YGaF₆ (C2/m, monoclinic) by r2SCAN+rVV10 -> volume per atom 12.5 Å^3/atom
GdReB₄ (Pbam, orthorhombic) by r²SCAN -> volume per atom 10.5 Å^3/atom
Ta₂RhCo (Pmmm, orthorhombic) by GAM -> volume per atom 15.1 Å^3/atom
LaThNi₂ (P2₁/m, monoclinic) by r²SCAN -> volume per atom 22.2 Å^3/atom